Calculated properties

We ran r2SCAN on AuIn3O6 in P-1 and found that its unit cell volume (Z = 1) is 123.6 Å³.